Compound; Symmetry; Method; Remark; Result
rhombohedral Li3H2; R-3m; vdW-DF-cx; -; net moment per formula unit 0.00 μB
orthorhombic BaAg2SnS4; I222; DFT-r2SCAN; -; total magnetic moment 0.00 μB/formula unit
orthorhombic Hf3CSb; Cmcm; DFT-r2SCAN; -; net moment 0.00 μB per formula unit
rhombohedral DyScSb2; R-3m; r²SCAN+rVV10; 4f moments left out; magnetic moment per formula unit 0.00 μB
tetragonal Cs2Au; P4_2/mnm; r²SCANh; -; total magnetic moment 0.89 μB per formula unit
ReAlGe; I4mm; DFT-r2SCAN; -; net magnetic moment per formula unit 0.00 μB
orthorhombic CaMgZn; Pnma; DFT-PBE; -; total magnetic moment 0.00 μB/formula unit
rhombohedral Y2SiCl2; R-3m; r²SCAN+rVV10; -; total spin moment 0.00 μB/formula unit
orthorhombic YInMn2O7; Imma; DFT-PBEsol; another spin order may be lower; net magnetic moment per formula unit 6.00 μB
tetragonal MnCo4Al5; P4/mmm; DFT-PBEsol; other calculations of this phase find no net moment; net moment 1.75 μB/formula unit
monoclinic Cs2Hf4Zr2C3O6; P2_1/c; DFT-r2SCAN; -; total spin moment 0.00 μB/formula unit
orthorhombic Ca2Pt3Si5; Ibam; DFT-r2SCAN; -; total spin moment per formula unit 0.00 μB
hexagonal LuHf2B6; P6/mmm; DFT-r2SCAN; -; total magnetic moment 0.00 μB per formula unit
monoclinic Cd4MnO5; C2/m; PBE+U; another spin order may be lower; net magnetic moment per formula unit 4.97 μB
cubic RuCoNiAl; F-43m; DFT-PBE; another spin order may be lower; magnetic moment 2.05 μB per formula unit
hexagonal TiP (titanium phosphide); P6_3/mmc; DFT-PBEsol; -; total spin moment 0.20 μB per formula unit